Calculated properties

crystal	symmetry	method	result
Y4GaZrS4	I4/m	PBEsol	volume of the unit cell (Z = 2) 407.2 Å³; volume per atom 20.36 Å³
cubic Sc2Sr3Si3O12	Ia-3d	r²SCAN	unit-cell volume 1976 Å³; number of atoms in the cell 160; volume per atom 12.35 Å³
Ni2Cu4Al	R3m	PBEsol	cell volume (hexagonal axes) 240.5 Å³; number of atoms in the cell 21
rhombohedral CdMgSe2	R3m	PBE	unit cell volume (hexagonal axes) 338.4 Å³; number of formula units Z 3; volume per atom 28.20 Å³